Task: estimate the r²SCAN result for Bi₆TiO₁₆P₂ [C2, No. 5].
Answer: cell volume V 690.5 Å³, number of atoms in the cell 50 and volume per atom 13.81 Å³

Task: estimate the r²SCAN result for Mg₃Ni₆V₂Ta [Cmmm, No. 65].
Answer: cell volume V (Z = 2) 312.7 Å³

Q: What does r²SCAN give for PtMg₂Si [P6₃/mmc, No. 194]?
A: The cell volume V is 134.8 Å³ and the number of formula units Z is 2.

Q: What does GGA-PBEsol give for V₃Ge [Pm-3m, No. 221]?
A: The cell volume V (Z = 1) is 52.97 Å³.

Task: estimate the GGA-PBE result for Ti₂CuLaO₆ [P4/mmm, No. 123].
Answer: cell volume V (10 atoms) 118.0 Å³

Q: What does GGA-PBEsol give for In₅CoY [P4/mmm, No. 123]?
A: The cell volume V is 150.0 Å³ and the number of formula units Z is 1.

Task: estimate the r2SCAN+rVV10 result for Ga₃Be₂Cu₃Te₈ [P-4, No. 81].
Answer: cell volume V (16 atoms) 412.0 Å³

Task: estimate the GGA-PBEsol result for SnAl [P63/mmc].
Answer: cell volume V 113.0 Å³, number of atoms in the cell 4 and volume per atom 28.26 Å³

Task: estimate the r2SCAN+D4 result for Cu₂BiSbS₄ [Pmn2₁, No. 31].
Answer: cell volume V 336.6 Å³ and number of formula units Z 2

Task: estimate the PET-MAD-S 1.6 (machine-learned potential) result for Y₃La₃P₂S₄ [Cm, No. 8].
Answer: cell volume V 576.3 Å³ and number of atoms in the cell 24

Task: estimate the r²SCAN result for NaAuGa3 [I4mm].
Answer: cell volume V 197.3 Å³, number of atoms in the cell 10 and volume per atom 19.73 Å³

Q: What does GGA-PBE give for FeB-type HfSi [Pnma, No. 62]?
A: The cell volume V is 137.0 Å³ and the number of atoms in the cell is 8.

Task: estimate the GGA-PBEsol result for Ti4MgC2P [P-6m2].
Answer: cell volume V 110.1 Å³, number of formula units Z 1 and volume per atom 13.76 Å³

Task: estimate the HSE result for Au₃Ti₂ [Cmcm, No. 63].
Answer: cell volume V 336.5 Å³ and number of formula units Z 4

Task: estimate the r²SCAN result for Co₂Gd₂Si₃Ge₃ [C2, No. 5].
Answer: cell volume V 332.7 Å³ and number of formula units Z 2

Task: estimate the r²SCAN result for Mo₃Ta₃C [P4/mmm, No. 123].
Answer: cell volume V (Z = 11) 1149 Å³ and volume per atom 14.92 Å³